DFT results

We ran PET-MAD-S 1.6 (machine-learned potential) on SnCaBa₂Se₄ (space group P2/m) and found that its unit-cell volume (8 atoms) is 251.3 Å³.
We ran PET-OMat-S (machine-learned potential) on NiMnAl₂ (space group P4/mmm) and found that its unit-cell volume (4 atoms) is 50.31 Å³.